Computed values

monoclinic KCrSnSe$_4$ (Pm, no. 6) by r2SCAN+rVV10 → 5p orbital population per Sn atom (occupied states) 2.1, 4p orbital population per Se atom (occupied states) 4.7, selenium 4p band centre (filled states only, valence band top at zero) -2.15 eV
Hf2V4Zn3C3 (C2/c) by r2SCAN → 2p orbital population per C atom (occupied states) 3.3, DOS-weighted average of E − E$_F$ over occupied C 2p states -4.24 eV
RbNaGa2Cl8 (R-3) by r2SCAN+rVV10 → 4p orbital population per Rb atom (occupied states) 6.0, rubidium 4p band centre (filled states only, valence band top at zero) -8.30 eV, 4s orbital population per Ga atom (occupied states) 0.8, gallium 4s band centre (filled states only, valence band top at zero) -7.36 eV, 4p orbital population per Ga atom (occupied states) 1.5, 3p orbital population per Cl atom (occupied states) 5.5
Zr3NiIr2Al3 (P-62m) by r2SCAN → 3p orbital population per Al atom (occupied states) 2.3, DOS-weighted average of E − E$_F$ over occupied Al 3p states -3.15 eV
monoclinic CaPt$_8$P$_2$ (C2/m, no. 12) by r2SCAN → 5d orbital population per Pt atom (occupied states) 9.0, DOS-weighted average of E − E$_F$ over occupied Pt 5d states -3.54 eV, 3p orbital population per P atom (occupied states) 3.4, DOS-weighted average of E − E$_F$ over occupied P 3p states -6.18 eV
tetragonal TiRhPdAl (I$\bar{4}$m2, no. 119) by r2SCAN → 3p orbital population per Al atom (occupied states) 2.4, DOS-weighted average of E − E$_F$ over occupied Al 3p states -3.71 eV
Ca2Ni6P5 (I4/mmm) by r2SCAN → 3d orbital population per Ni atom (occupied states) 8.9, DOS-weighted average of E − E$_F$ over occupied Ni 3d states -2.33 eV, 3p orbital population per P atom (occupied states) 4.0, DOS-weighted average of E − E$_F$ over occupied P 3p states -4.96 eV
monoclinic NaCeAgSe$_3$ (P2$_1$/m, no. 11) by r2SCAN+rVV10 → 4d orbital population per Ag atom (occupied states) 9.8, silver 4d band centre (filled states only, valence band top at zero) -4.09 eV, 5d orbital population per Ce atom (occupied states) 2.2, 4f orbital population per Ce atom (occupied states) 1.0, cerium 4f band centre (filled states only, valence band top at zero) -1.23 eV, 4p orbital population per Se atom (occupied states) 4.6
monoclinic Ti$_6$Sn$_2$ON (C2/m, no. 12) by r2SCAN → 2p orbital population per O atom (occupied states) 4.9, DOS-weighted average of E − E$_F$ over occupied O 2p states -7.26 eV, 2p orbital population per N atom (occupied states) 4.2, DOS-weighted average of E − E$_F$ over occupied N 2p states -5.32 eV
Co2Ni7 (P-31m) by r2SCAN → 3d orbital population per Co atom (occupied states) 7.7, DOS-weighted average of E − E$_F$ over occupied Co 3d states -2.94 eV, 3d orbital population per Ni atom (occupied states) 8.8, DOS-weighted average of E − E$_F$ over occupied Ni 3d states -2.42 eV
rhombohedral EuCu$_5$In (R$\bar{3}$m, no. 166) by r2SCAN → 5s orbital population per In atom (occupied states) 1.2, DOS-weighted average of E − E$_F$ over occupied In 5s states -5.99 eV, 5p orbital population per In atom (occupied states) 2.5, DOS-weighted average of E − E$_F$ over occupied In 5p states -2.78 eV
tetragonal YRh$_2$GeSi (I4mm, no. 107) by r2SCAN → 4d orbital population per Y atom (occupied states) 2.0, DOS-weighted average of E − E$_F$ over occupied Y 4d states -2.90 eV, 4d orbital population per Rh atom (occupied states) 8.4, DOS-weighted average of E − E$_F$ over occupied Rh 4d states -3.33 eV, 4s orbital population per Ge atom (occupied states) 1.3, DOS-weighted average of E − E$_F$ over occupied Ge 4s states -9.72 eV
monoclinic CsAgZnCl$_4$ (P2$_1$/m, no. 11) by r2SCAN+rVV10 → 3p orbital population per Cl atom (occupied states) 5.7, chlorine 3p band centre (filled states only, valence band top at zero) -2.29 eV
tetragonal MgTiPdIn (P4mm, no. 99) by r2SCAN → 5p orbital population per In atom (occupied states) 2.7, DOS-weighted average of E − E$_F$ over occupied In 5p states -3.13 eV
rhombohedral YCu$_9$In$_2$ (R$\bar{3}$m, no. 166) by r2SCAN → 4d orbital population per Y atom (occupied states) 2.3, DOS-weighted average of E − E$_F$ over occupied Y 4d states -2.87 eV, 3d orbital population per Cu atom (occupied states) 9.8, DOS-weighted average of E − E$_F$ over occupied Cu 3d states -3.17 eV, 5s orbital population per In atom (occupied states) 1.2, DOS-weighted average of E − E$_F$ over occupied In 5s states -5.87 eV
triclinic C$_{14}$H$_{14}$Au$_2$Cl$_2$FeO$_2$ (P$\bar{1}$, no. 2) by r2SCAN+rVV10 → 2p orbital population per C atom (occupied states) 2.8, carbon 2p band centre (filled states only, valence band top at zero) -5.46 eV, 2p orbital population per O atom (occupied states) 4.0, oxygen 2p band centre (filled states only, valence band top at zero) -5.88 eV, 3p orbital population per Cl atom (occupied states) 5.6, chlorine 3p band centre (filled states only, valence band top at zero) -2.05 eV
tetragonal BaMgGa$_2$Al (I$\bar{4}$m2, no. 119) by r2SCAN → 3p orbital population per Al atom (occupied states) 2.4, DOS-weighted average of E − E$_F$ over occupied Al 3p states -2.94 eV
orthorhombic Y$_2$S$_3$ (Pnma, no. 62) by r2SCAN → 4d orbital population per Y atom (occupied states) 1.8, 3p orbital population per S atom (occupied states) 4.7, sulfur 3p band centre (filled states only, valence band top at zero) -2.31 eV
monoclinic TlAgOsCl$_6$ (C2, no. 5) by r2SCAN+rVV10 → 6s orbital population per Tl atom (occupied states) 1.9, thallium 6s band centre (filled states only, valence band top at zero) -4.11 eV, 6p orbital population per Tl atom (occupied states) 0.8, 4d orbital population per Ag atom (occupied states) 9.9, silver 4d band centre (filled states only, valence band top at zero) -2.35 eV, 5d orbital population per Os atom (occupied states) 6.1
rhombohedral LaBiO$_3$ (R3c, no. 161) by r2SCAN → 5d orbital population per La atom (occupied states) 1.2, lanthanum 5d band centre (filled states only, valence band top at zero) -2.42 eV, 4f orbital population per La atom (occupied states) 0.2, lanthanum 4f band centre (filled states only, valence band top at zero) -1.53 eV, 6s orbital population per Bi atom (occupied states) 1.7, bismuth 6s band centre (filled states only, valence band top at zero) -7.94 eV
monoclinic K$_2$Pm$_2$ZrS$_6$ (C2/m, no. 12) by r2SCAN+rVV10 → 3p orbital population per K atom (occupied states) 6.0, potassium 3p band centre (filled states only, valence band top at zero) -12.76 eV, 5d orbital population per Pm atom (occupied states) 1.8, 4d orbital population per Zr atom (occupied states) 2.5, 3p orbital population per S atom (occupied states) 4.8, sulfur 3p band centre (filled states only, valence band top at zero) -1.54 eV
monoclinic Na$_2$HfSe$_2$S (C2/m, no. 12) by r2SCAN → 5d orbital population per Hf atom (occupied states) 2.5, 4p orbital population per Se atom (occupied states) 4.9, selenium 4p band centre (filled states only, valence band top at zero) -1.77 eV, 3p orbital population per S atom (occupied states) 4.9, sulfur 3p band centre (filled states only, valence band top at zero) -2.33 eV
ScMnRhPt (F-43m) by r2SCAN → 3d orbital population per Sc atom (occupied states) 1.8, DOS-weighted average of E − E$_F$ over occupied Sc 3d states -3.16 eV, 3d orbital population per Mn atom (occupied states) 5.4, DOS-weighted average of E − E$_F$ over occupied Mn 3d states -3.30 eV, 4d orbital population per Rh atom (occupied states) 8.5, DOS-weighted average of E − E$_F$ over occupied Rh 4d states -2.74 eV
monoclinic Li$_4$PbCrO$_6$ (C2, no. 5) by r2SCAN → 2p orbital population per O atom (occupied states) 5.1, oxygen 2p band centre (filled states only, valence band top at zero) -2.71 eV